r2SCAN+rVV10 predicts that CdGaCl4 [P-1] has an E_exfol of 11.1 meV/Å², a per-atom exfoliation energy of 33 meV/atom, an ionisation energy of the monolayer of 6.58 eV and a χ (monolayer) of 3.19 eV.
r2SCAN+rVV10 gives UZrS4 [C2/m] an E_exfol of 15.7 meV/Å², a per-atom exfoliation energy of 68 meV/atom, an exfoliation energy for a more favorable stacking order of 16.4 meV/Å² and a single-layer electronic density of states at the Fermi energy of 0.32 per eV per atom.
r2SCAN+rVV10 gives NiFeSe4 [C2/m] an E_exfol of 26.4 meV/Å², a per-atom exfoliation energy of 94 meV/atom, a single-layer electronic density of states at the Fermi energy of 0.33 per eV per atom, a single-layer work function Φ of 5.28 eV and a net magnetic moment of the monolayer of 1.77 μB per formula unit.
r2SCAN+D4 gives Ta7S [P4/nmm] an E_exfol of 31.4 meV/Å² and a non-dispersion part of the exfoliation energy of 12.2 meV/Å².
r2SCAN+rVV10 predicts that AgIrCl6 [C2] has an E_exfol of 14.6 meV/Å², a per-atom exfoliation energy of 62 meV/atom and an ionisation energy of the monolayer of 7.15 eV.
r2SCAN+rVV10 predicts that Ni(C2H8N2)(C2O4) [C2/m] has an E_exfol of 32.9 meV/Å², a per-atom exfoliation energy of 66 meV/atom, an ionisation energy of the monolayer of 5.59 eV, a χ (monolayer) of 2.74 eV and a monolayer thickness between outermost atomic centers of 2.69 Å.
r2SCAN+rVV10 predicts that gallium sesquitelluride [P2_1/c] has an E_exfol of 14.8 meV/Å², a per-atom exfoliation energy of 68 meV/atom and an ionisation energy of the monolayer of 4.86 eV.
r2SCAN+rVV10 predicts that SrBi5O9 [P1] has an E_exfol of 31.3 meV/Å².
r2SCAN+rVV10 gives Fe2Al2S5 [P2/c] an E_exfol of 16.0 meV/Å² and a non-dispersion part of the exfoliation energy of 2.57 meV/Å².
r2SCAN+rVV10 predicts that K2CeI6 [R-3] has an E_exfol of 10.7 meV/Å², a per-atom exfoliation energy of 71 meV/atom and an ionisation energy of the monolayer of 6.83 eV.
r2SCAN+rVV10 gives C12H12CdCl2N2O2 [P-1] an E_exfol of 21.8 meV/Å², a per-atom exfoliation energy of 27 meV/atom, an ionisation energy of the monolayer of 5.41 eV and a χ (monolayer) of 2.31 eV.
r2SCAN+U+rVV10 predicts that Mn7As10O18Cl8 [P-1] has an E_exfol of 15.7 meV/Å².
r2SCAN+rVV10 predicts that V2CSe2 [R-3m] has an E_exfol of 23.1 meV/Å², a per-atom exfoliation energy of 39 meV/atom, an exfoliation energy for a more favorable stacking order of 25.7 meV/Å², a single-layer electronic density of states at the Fermi energy of 0.20 per eV per atom and an energy overlap between the valence and conduction bands of a single layer of 0.33 eV.
r2SCAN+rVV10 gives Ta2NiSe4 [P-3m1] an E_exfol of 24.9 meV/Å².
r2SCAN+rVV10 predicts that BiAtCl2 [C2/m] has an E_exfol of 11.4 meV/Å², a per-atom exfoliation energy of 64 meV/atom and an ionisation energy of the monolayer of 6.86 eV.
r2SCAN+rVV10 predicts that Ba4PdN [C2/m] has an E_exfol of 40.0 meV/Å², a per-atom exfoliation energy of 214 meV/atom, a single-layer electronic density of states at the Fermi energy of 0.80 per eV per atom, a single-layer work function Φ of 2.74 eV and a monolayer thickness between outermost atomic centers of 3.20 Å.
r2SCAN+D3 gives diarsenic tritelluride [P2_1/m] an E_exfol of 21.8 meV/Å².
r2SCAN+rVV10 gives NbV2Te6 [C2/m] an E_exfol of 24.9 meV/Å², a per-atom exfoliation energy of 99 meV/atom, a single-layer electronic density of states at the Fermi energy of 0.37 per eV per atom, a single-layer work function Φ of 5.05 eV and a monolayer thickness between outermost atomic centers of 3.74 Å.
r2SCAN+rVV10 gives PbBi [Cmcm] an E_exfol of 35.2 meV/Å² and a non-dispersion part of the exfoliation energy of 17.3 meV/Å².
r2SCAN+rVV10 gives Nb7S12 [C2/m] an E_exfol of 25.9 meV/Å², a per-atom exfoliation energy of 39 meV/atom, an exfoliation energy for a more favorable stacking order of 28.6 meV/Å², a single-layer electronic density of states at the Fermi energy of 0.49 per eV per atom and a single-layer work function Φ of 6.21 eV.
r2SCAN+rVV10 predicts that MnAlTe4 [P2/m] has an E_exfol of 20.7 meV/Å², a per-atom exfoliation energy of 92 meV/atom, an exfoliation energy without layer relaxation of 28.7 meV/Å², a single-layer electronic density of states at the Fermi energy of 0.26 per eV per atom and a single-layer work function Φ of 5.32 eV.
r2SCAN+rVV10 gives SrSnO2 [Pmmn] an E_exfol of 26.1 meV/Å², a per-atom exfoliation energy of 74 meV/atom and an ionisation energy of the monolayer of 5.27 eV.
r2SCAN+rVV10 predicts that Ca4Se3 [R-3m] has an E_exfol of 94.4 meV/Å², a per-atom exfoliation energy of 200 meV/atom, a single-layer electronic density of states at the Fermi energy of 0.50 per eV per atom, a single-layer work function Φ of 3.83 eV and a monolayer thickness between outermost atomic centers of 10.42 Å.
r2SCAN+rVV10 predicts that SrPb2P2 [R-3m] has an E_exfol of 25.7 meV/Å², a per-atom exfoliation energy of 78 meV/atom, an ionisation energy of the monolayer of 4.11 eV and a χ (monolayer) of 2.68 eV.